Crystal  Symmetry  Theory  Imaginary part of the interband dielectric function at 3 eV  Imaginary part of the interband dielectric function at 5 eV
orthorhombic Sr2Pt2Au  Immm  DFT-r2SCAN  7.7  6.0